According to r2SCAN, tetragonal Ni9Ge2Sb (P4/mmm) has a Ge-site V_zz of -0.59 ×10²¹ V/m², a Ge-site field-gradient asymmetry parameter of 0.00, an absolute value of the nuclear quadrupole coupling constant of germanium of 2.79 MHz, a highest nuclear quadrupole resonance frequency of germanium of 0.465 MHz, a Sb-site V_zz of 3.25 ×10²¹ V/m² and a Sb-site field-gradient asymmetry parameter of 0.00.